Computed values

* Zr2InC MAX phase (P63/mmc, no. 194): PET-OMAD, Reuss's bound at 300 K, on a structure that the potential relaxed and DFT didn't K0 108 GPa [experiment: bulk modulus = 127 GPa (MAX phase)]
* tetragonal ordered Pd2AgZn0.5Cd0.5 (P4/mmm, no. 123): r²SCAN K0 137 GPa